Compound; Space group; Case; Method; Average Ge–S bond length [angstrom]; Average Ge–Se bond length [angstrom]
GeSSe (Se content 75%); Pnma; random mixed crystal; r²SCAN+rVV10; 2.44; 2.56